According to DFT (r2SCAN), tetragonal cadmium oxyorthosilicate (Cd3SiO5) [P4/nmm] has a field gradient Vzz (Si) of -1.18 ×10²¹ V/m² and a field gradient's asymmetry (Si) of 0.00.
According to DFT (r2SCAN), tetragonal Sc3Ir2Ga [P4/mmm] has a field gradient Vzz (Ga) of 1.80 ×10²¹ V/m², a field gradient's asymmetry (Ga) of 0.00, a quadrupole coupling size (Ga) of 7.44 MHz and a highest NQR line (Ga) of 3.72 MHz.
According to DFT (r2SCAN), cubic Ra2GdOsO6 [Fm-3m] has a field gradient Vzz (O) of 5.41 ×10²¹ V/m², a field gradient's asymmetry (O) of 0.00, a quadrupole coupling size (O) of 3.35 MHz and a highest NQR line (O) of 1.01 MHz.
At the r2SCAN+rVV10 level, monoclinic potassium tetraiodoaurate(III) (KAuI4) [P21/c] shows a field gradient Vzz (K) of -0.61 ×10²¹ V/m², a field gradient's asymmetry (K) of 0.88, a quadrupole coupling size (K) of 0.887 MHz and a highest NQR line (K) of 0.498 MHz.
According to DFT (r2SCAN), monoclinic Sr2GdOsO6 [P21/c] has a field gradient Vzz (Sr) of -4.57 ×10²¹ V/m², a field gradient's asymmetry (Sr) of 0.34, a quadrupole coupling size (Sr) of 33.7 MHz, a highest NQR line (Sr) of 5.56 MHz and a field gradient Vzz (Gd) of 2.49 ×10²¹ V/m².
According to DFT (r2SCAN), tetragonal InGa2 [I4/mmm] has a field gradient Vzz (In) of 1.11 ×10²¹ V/m², a field gradient's asymmetry (In) of 0.00, a quadrupole coupling size (In) of 20.7 MHz, a highest NQR line (In) of 3.45 MHz, a field gradient Vzz (Ga) of -1.07 ×10²¹ V/m² and a field gradient's asymmetry (Ga) of 0.00.
According to DFT (r2SCAN), trigonal Ba3CaPb2O6 [P-3m1] has a field gradient Vzz (Ca) of -1.07 ×10²¹ V/m², a field gradient's asymmetry (Ca) of 0.00, a quadrupole coupling size (Ca) of 1.05 MHz, a highest NQR line (Ca) of 0.225 MHz, a field gradient Vzz (Pb) of -46.5 ×10²¹ V/m² and a field gradient's asymmetry (Pb) of 0.00.
According to DFT (r2SCAN), hexagonal Sc6CoGa2 [P-62m] has a field gradient Vzz (Co) of 9.82 ×10²¹ V/m², a field gradient's asymmetry (Co) of 0.00, a quadrupole coupling size (Co) of 99.8 MHz, a highest NQR line (Co) of 21.4 MHz, a field gradient Vzz (Ga) of 11.0 ×10²¹ V/m² and a field gradient's asymmetry (Ga) of 0.00.
At the DFT (r2SCAN) level, tetragonal Sr2AgIn4Al3 [P-4m2] shows a field gradient Vzz (Sr) of 1.91 ×10²¹ V/m², a field gradient's asymmetry (Sr) of 0.80, a quadrupole coupling size (Sr) of 14.1 MHz, a highest NQR line (Sr) of 2.22 MHz, a field gradient Vzz (Ag) of -3.71 ×10²¹ V/m² and a field gradient's asymmetry (Ag) of 0.00.
At the r2SCAN+rVV10 level, orthorhombic LiAlS3O6Cl4 [Pnma] shows a field gradient Vzz (Li) of -0.039 ×10²¹ V/m², a field gradient's asymmetry (Li) of 0.50, a quadrupole coupling size (Li) of 0.037 MHz, a highest NQR line (Li) of 0.020 MHz, a field gradient Vzz (Al) of 0.44 ×10²¹ V/m² and a field gradient's asymmetry (Al) of 0.40.
At the DFT (r2SCAN) level, tetragonal rubidium monogermanide (RbGe) [I41/acd] shows a field gradient Vzz (Ge) of -2.62 ×10²¹ V/m², a field gradient's asymmetry (Ge) of 0.66, a quadrupole coupling size (Ge) of 12.4 MHz and a highest NQR line (Ge) of 2.00 MHz.
At the DFT (r2SCAN) level, trigonal RbPaV2O8 [P-3m1] shows a field gradient Vzz (V) of -2.64 ×10²¹ V/m², a field gradient's asymmetry (V) of 0.00, a quadrupole coupling size (V) of 3.32 MHz and a highest NQR line (V) of 0.711 MHz.
At the DFT (r2SCAN) level, tetragonal Y4TiCo5 [P4/mmm] shows a field gradient Vzz (Ti) of 1.95 ×10²¹ V/m², a field gradient's asymmetry (Ti) of 0.00, a quadrupole coupling size (Ti) of 11.6 MHz and a highest NQR line (Ti) of 2.49 MHz.
At the DFT (r2SCAN) level, orthorhombic CaYPdZn [Amm2] shows a field gradient Vzz (Pd) of 7.98 ×10²¹ V/m², a field gradient's asymmetry (Pd) of 0.22, a quadrupole coupling size (Pd) of 127 MHz, a highest NQR line (Pd) of 37.9 MHz, a field gradient Vzz (Zn) of 4.65 ×10²¹ V/m² and a field gradient's asymmetry (Zn) of 0.81.
At the r2SCAN+rVV10 level, orthorhombic BaLaAuTe2Se [Cmcm] shows a field gradient Vzz (Ba) of -1.82 ×10²¹ V/m², a field gradient's asymmetry (Ba) of 0.02, a quadrupole coupling size (Ba) of 10.4 MHz, a highest NQR line (Ba) of 5.19 MHz, a field gradient Vzz (La) of -3.66 ×10²¹ V/m² and a field gradient's asymmetry (La) of 0.35.
According to DFT (r2SCAN), BaAu2Ga [Pnma] has a field gradient Vzz (Ba) of 7.61 ×10²¹ V/m², a field gradient's asymmetry (Ba) of 0.91, a quadrupole coupling size (Ba) of 43.5 MHz, a highest NQR line (Ba) of 24.5 MHz, a field gradient Vzz (Ga) of 6.07 ×10²¹ V/m² and a field gradient's asymmetry (Ga) of 0.22.
According to DFT (r2SCAN), Sr2RhIr3As4 [P-4m2] has a field gradient Vzz (Sr) of -0.61 ×10²¹ V/m², a field gradient's asymmetry (Sr) of 0.48, a quadrupole coupling size (Sr) of 4.53 MHz, a highest NQR line (Sr) of 0.741 MHz and a field gradient's asymmetry (Rh) of 0.00.
At the DFT (r2SCAN) level, monoclinic CaRh2Bi2 [P21/m] shows a field gradient Vzz (Ca) of 2.26 ×10²¹ V/m², a field gradient's asymmetry (Ca) of 0.98, a quadrupole coupling size (Ca) of 2.23 MHz and a highest NQR line (Ca) of 0.428 MHz.
According to r2SCAN+rVV10, orthorhombic Te3Se [Cmmm] has a field gradient Vzz (Se) of 2.96 ×10²¹ V/m² and a field gradient's asymmetry (Se) of 0.61.
According to DFT (r2SCAN), HgBeSe2 [P-4m2] has a field gradient Vzz (Be) of 0.184 ×10²¹ V/m², a field gradient's asymmetry (Be) of 0.00, a quadrupole coupling size (Be) of 0.235 MHz, a highest NQR line (Be) of 0.118 MHz and a field gradient Vzz (Se) of 5.26 ×10²¹ V/m².
At the DFT (r2SCAN) level, triclinic Ag2AlAsS4 [P1] shows a field gradient Vzz (Al) of -2.56 ×10²¹ V/m², a field gradient's asymmetry (Al) of 0.37, a quadrupole coupling size (Al) of 9.08 MHz, a highest NQR line (Al) of 2.65 MHz, a field gradient Vzz (As) of -13.7 ×10²¹ V/m² and a field gradient's asymmetry (As) of 0.18.
According to DFT (r2SCAN), orthorhombic TaPtGe [Pnma] has a field gradient Vzz (Ta) of 4.10 ×10²¹ V/m², a quadrupole coupling size (Ta) of 314 MHz, a highest NQR line (Ta) of 66.1 MHz and a field gradient Vzz (Ge) of 1.70 ×10²¹ V/m².
At the DFT (r2SCAN) level, Zr5Fe4Co [P4/mmm] shows a field gradient Vzz (Co) of 0.99 ×10²¹ V/m², a field gradient's asymmetry (Co) of 0.88, a quadrupole coupling size (Co) of 10.0 MHz and a highest NQR line (Co) of 1.97 MHz.
According to r2SCAN+rVV10, triclinic C10H12Br2CuN4O2 [P-1] has a field gradient Vzz (Cu) of -7.68 ×10²¹ V/m², a field gradient's asymmetry (Cu) of 0.01, a quadrupole coupling size (Cu) of 40.9 MHz, a highest NQR line (Cu) of 20.4 MHz, a field gradient Vzz (O) of 16.8 ×10²¹ V/m² and a field gradient's asymmetry (O) of 0.57.